First-principles data

compound, symmetry, functional, electron occupation of the 2p subshell per nitrogen atom, occupied N 2p band centre relative to the VBM [eV]
C3H9N9O, P21, r²SCAN+rVV10, 3.7, -5.00